DFT results

We ran PBEsol on PdFe15 (space group Pm-3m) and found that its magnetic moment is 35.38 μB per formula unit. When Ba2Ag (space group R-3m) is calculated with r²SCAN+rVV10 (remark: the magnetic order is undecided), the magnetic moment is 0.25 μB per formula unit. When Ti6Co4CuAg (space group I4/mmm) is calculated with rVV10 (remark: another spin order may be lower), the net magnetic moment is 4.03 μB per formula unit. When BaLaDyMgS5 (space group Cmc21) is calculated with PBE (remark: 4f moments left out), the total magnetic moment is 0.00 μB per formula unit. We ran r²SCAN+rVV10 on Ba3O (space group Cmme) (remark: the magnetic order is undecided) and found that its total spin moment is 1.05 μB per formula unit. We ran PBEsol on Fe3Si (space group Fm-3m) and found that its net moment per formula unit is 4.78 μB. We ran rVV10+SOC on MnCoSe2 (space group P-4m2) (remark: doubtful; other calculations of this phase find no net moment) and found that its magnetic moment is 1.46 μB/formula unit. When Mn4STe3 (space group R3m) is calculated with LDA (remark: not the ground state), the total spin moment per formula unit is 19.62 μB. We ran r²SCAN+U on BeNiScO4 (space group Pnma) (remark: the magnetic order is undecided) and found that its magnetic moment per formula unit is 1.00 μB. We ran PBEsol on Sr3Rh4 (space group Immm) (remark: the magnetic order is undecided) and found that its total spin moment is 0.00 μB per formula unit. When Na2HgF4 (space group Cmmm) is calculated with r²SCAN, the magnetic moment is 0.00 μB per formula unit. When Mg3Ti2H (space group Cmcm) is calculated with r²SCAN, the total spin moment is 0.00 μB/formula unit. When tetragonal BiOCl (space group P4/nmm) is calculated with r²SCAN, the total spin moment per formula unit is 0.00 μB. When CaZn2N2 (space group P-3m1) is calculated with r²SCAN+rVV10, the magnetic moment is 0.00 μB/formula unit. We ran r²SCAN+rVV10 on Ca3HgO4 (space group P-3m1) and found that its net magnetic moment is 0.00 μB per formula unit. We ran BEEF-vdW on Th3P4-type La3S4 and found that its magnetic moment is 0.29 μB/formula unit. When FeCo3Ge (space group Cmcm) is calculated with r²SCAN+rVV10, the total spin moment per formula unit is 7.46 μB. We ran rev-vdW-DF2 on 1T-ZrTe2 (space group P-3m1) and found that its total magnetic moment per formula unit is 0.00 μB. When LiBiSe2 (space group Fd-3m) is calculated with r²SCAN+rVV10, the net magnetic moment is 0.00 μB per formula unit. We ran PBEsol on CoCu4In (space group F-43m) (remark: another spin order may be lower) and found that its total magnetic moment per formula unit is 1.07 Bohr magnetons. When CuTiO3 (space group Pnma) is calculated with r²SCAN (remark: another spin order may be lower), the net moment is 1.0 μB/formula unit. We ran PBE0 on Ba2FeTaO6 (space group Fm-3m) (remark: not the ground state) and found that its total magnetic moment per formula unit is 5.0 Bohr magnetons. We ran HSE06 on U2AsN2 (space group P-3m1) and found that its total magnetic moment per formula unit is 3.0 μB. We ran PBE on CrSeI (space group I41md) and found that its net magnetisation is 3.0 μB per formula unit.